DFT results

ordered InTe0.5Se0.375S0.125 in Pm, neutral In vacancy defect (site 6 of 8), 32-atom supercell by DFT-LDA → calculated gap between filled and empty levels 0.000 eV
Sr3V2O8 in R-3m, (0001) surface, ending in Sr over 3 O by r2SCAN meta-GGA → outer atoms move out from slab middle (Sr) -0.17 Å